First-principles data

Within r²SCAN+rVV10, C<sub>14</sub>H<sub>12</sub>N<sub>2</sub>O<sub>4</sub> in P-1 is found to have a heat of formation of -0.3 eV per atom.